r2SCAN+rVV10 run on Rb4La3PaTe8 (R-3m) finished: Rb 4p orbital occupancy per atom = 6.0, barycentre of the filled part of the Rb 4p band referenced to the Fermi energy = -12.72 eV, La 5d orbital occupancy per atom = 1.8, La 4f orbital occupancy per atom = 0.2, barycentre of the filled part of the La 4f band referenced to the Fermi energy = -2.68 eV, Pa 6d orbital occupancy per atom = 2.2
DFT-PBEsol run on LaCo₂Al₉(213̄0) surface (P6/mmm), spin-unpolarized finished: E_surf = 1.52 J m-2
BEEF-vdW run on Mn2PAs (Pmn21), neutral As vacancy, 32-atom cell finished: electronic density of states near the Fermi level (within about 0.4 eV) = 0.613 states/eV per atom, DOS spin polarization near E_F = -35.14 %, total magnetic moment per cell = 27.34 Bohr magnetons, highest spin magnetic moment among all atomic sites = 2.582 Bohr magnetons
rigid-ion Morse (force field) run on SnO₂ (Pbca), +1% isotropic strain within the (001) plane finished: elastic strain energy = 2.289 meV atom⁻¹, average in-plane stress (tensile positive) = 3.233 GPa